DFT results

AM05 gives La2Au4ZnGaIn2 (space group C222) a cell volume V of 444.3 Å³ and a number of atoms in the cell of 20.
GGA-PBE gives SnVGe2 (space group No. 25) a volume of the unit cell (Z = 1) of 94.38 Å³ and a volume per atom of 23.60 Å³.
HSE gives Ag2CdGeSeS3 (space group No. 8) a unit-cell volume (16 atoms) of 384.6 Å³.
r2SCAN+rVV10 gives Bi23TcTe24Se24 (space group No. 8) a volume of the unit cell (144 atoms) of 4512 Å³.
r2SCAN+rVV10 gives AgAuTe (space group No. 12) a unit-cell volume (Z = 4) of 290.2 Å³.
r²SCAN predicts that Zr2AgAl (space group No. 123) has a unit cell volume of 77.41 Å³, a number of atoms in the cell of 4 and a volume per atom of 19.35 Å³.
r2SCAN+rVV10+SOC predicts that MgIr2Sn2 (space group No. 59) has a unit-cell volume (Z = 2) of 185.9 Å³.
r2SCAN+SOC gives Zr2S (space group No. 194) a conventional cell volume of 122.6 Å³ and a number of atoms in the cell of 6.
r2SCAN+rVV10 gives TlScO2 (space group No. 166) a volume of the conventional unit cell (hexagonal axes) of 182.4 Å³, a number of atoms in the cell of 12 and a volume per atom of 15.20 Å³.
r2SCAN+rVV10 predicts that AgSrO2 (space group No. 123) has a unit cell volume (Z = 1) of 58.36 Å³.
r²SCAN gives Hf6Be23 (space group No. 225) a cell volume of 1253 Å³ and a number of formula units Z of 4.
EAM (force field) predicts that Pd2AgCu3 (space group I4/mmm) (remark: doubtful: it relaxed to a cell whose proportions differ from the given one's by over 8%) has a unit cell volume of 336.5 Å³ and a number of atoms in the cell of 24.